{"compound": "Pb in Pt at 650 K", "method": "r2SCAN", "GB segregation energy at the energetically preferred site [eV]": -1.03, "volume misfit of the solute atom [Å3]": 6.91}